Q: What does r2SCAN+rVV10 shifted to the HSE06 gap give for rhombohedral AuK5Sb2 (space group R-3m)?
A: The calculated absorption threshold measured from the band-gap energy is 0.43 eV, the direct optical absorption onset E_onset at 10 μm⁻¹ is 2.27 eV, the direct optical absorption coefficient α at λ = 589 nm is 1.9 per μm and the maximum theoretical PV efficiency for a 0.5-micrometer-thick absorber (direct absorption only) is 18.1 %.

Q: What does r2SCAN+rVV10 shifted to the HSE06 gap give for orthorhombic RbPSe6 (space group Pca2_1)?
A: The calculated absorption threshold measured from the band-gap energy is 0.02 eV, the direct optical absorption onset E_onset at 10 μm⁻¹ is 2.77 eV, the direct optical absorption coefficient α at λ = 589 nm is 0.00 per μm and the maximum theoretical PV efficiency for a 0.5-micrometer-thick absorber (direct absorption only) is 8.6 %.